DFT results

Calculations on conduction electrons in PdBi2CaO6 in R3 with HSE06 with spin–orbit coupling yield a Seebeck coefficient at 900 K and a carrier concentration of 1e+18 cm⁻³ of -722 uV/K, a Seebeck coefficient at 900 K and a carrier concentration of 1e+19 cm⁻³ of -524 uV/K, a Seebeck coefficient at 900 K and a carrier concentration of 1e+20 cm⁻³ of -327 uV/K and a Seebeck coefficient at 900 K and a carrier concentration of 1e+21 cm⁻³ of -141 uV/K.
Calculations on holes in CuAu-ordered Ga2SbAs in P-4m2 with HSE06 with spin–orbit coupling yield a Seebeck coefficient at 900 K and a carrier concentration of 1e+18 cm⁻³ of 78 uV/K, a Seebeck coefficient at 900 K and a carrier concentration of 1e+19 cm⁻³ of 352 uV/K and a Seebeck coefficient at 900 K and a carrier concentration of 1e+20 cm⁻³ of 193 uV/K.
Calculations on electrons in FeSi-type OsSi in P213 with HSE06 with spin–orbit coupling yield a Seebeck coefficient at 900 K and a carrier concentration of 1e+18 cm⁻³ of 59 uV/K, a Seebeck coefficient at 900 K and a carrier concentration of 1e+19 cm⁻³ of -317 uV/K, a Seebeck coefficient at 900 K and a carrier concentration of 1e+20 cm⁻³ of -412 uV/K and a Seebeck coefficient at 900 K and a carrier concentration of 1e+21 cm⁻³ of -223 uV/K.
Calculations on electrons in BaZnSbF in P4/nmm with r2SCAN with spin–orbit coupling (remark: The undoped crystal's own electrons and holes change the coefficient by 10 μV/K or more up to 10²⁰ per cm³ at 300 K, up to 10²⁰ at 600 K and up to 10²⁰ at 900 K, and the second set's often at heavier doping and lower temperature too. Those values, of which some even have their sign reversed, hang on the overlap, and on giving electrons and holes the same relaxation time. r2SCAN can close a real gap) yield a Seebeck coefficient at 900 K and a carrier concentration of 1e+18 cm⁻³ of 4 uV/K, a Seebeck coefficient at 900 K and a carrier concentration of 1e+19 cm⁻³ of 2 uV/K and a Seebeck coefficient at 900 K and a carrier concentration of 1e+20 cm⁻³ of -11 uV/K.